Simulation summary

When half-Heusler HfPdSn is calculated with r2SCAN, the volume of the unit cell (Z = 4) is 252.8 Å³.
When Sc3MoRu2 (P4/mmm) is calculated with rMS-RPBEl, the volume of the unit cell is 104.0 Å³ and the number of atoms in the cell is 6.
We ran PET-OMat-S (machine-learned potential) on FeGeN2 (P63/mmc) and found that its volume of the unit cell is 83.04 Å³, its number of formula units Z is 2 and its volume per atom is 10.38 Å³.
We ran r2SCAN+rVV10 on pseudocubic Si3P4 (P-43m) and found that its volume of the unit cell (Z = 1) is 130.1 Å³.
We ran PBEsol on wurtzite ZnSe (P63mc) and found that its volume of the unit cell (Z = 2) is 89.30 Å³ and its volume per atom is 22.32 Å³.
We ran BEEF-vdW on K2TaNbO6 (Cm) and found that its volume of the unit cell is 269.5 Å³, its number of formula units Z is 2 and its volume per atom is 13.47 Å³.
We ran PBEsol on Ta3W2Mo (P4/mmm) and found that its volume of the unit cell (Z = 1) is 98.40 Å³ and its volume per atom is 16.40 Å³.
When Rb3Ni2ZnF9 (P4/mmm) is calculated with PBE+U, the volume of the unit cell is 214.7 Å³ and the number of formula units Z is 1.
When Ti3Fe2Al (P4/mmm) is calculated with PBEsol, the volume of the unit cell is 81.04 Å³ and the number of formula units Z is 1.
We ran PET-OMAD-S (machine-learned potential) on BaAl2Si2 (I4/mmm) and found that its volume of the unit cell (10 atoms) is 213.3 Å³ and its volume per atom is 21.33 Å³.
We ran HSE06 on zinc-blende aluminum nitride and found that its volume of the unit cell (8 atoms) is 83.13 Å³ and its volume per atom is 10.39 Å³.
We ran r2SCANh on Ag2CdSiS4 (I-42m) and found that its volume of the unit cell (16 atoms) is 356.2 Å³ and its volume per atom is 22.26 Å³.
We ran r2SCAN on strontium tellurite (SrTeO3) (R3c) and found that its volume of the unit cell (hexagonal axes) is 501.6 Å³ and its number of atoms in the cell is 30.
We ran BEEF-vdW on orthorhombic chromium monoboride and found that its volume of the unit cell (Z = 4) is 67.04 Å³ and its volume per atom is 8.380 Å³.
When CsS3F (R3m) is calculated with PBEsol, the volume of the unit cell (hexagonal axes) is 518.6 Å³, the number of atoms in the cell is 15 and the volume per atom is 34.57 Å³.
When MoRe3Si4 (R3) is calculated with r2SCAN, the volume of the unit cell (hexagonal axes) is 329.3 Å³ and the number of formula units Z is 3.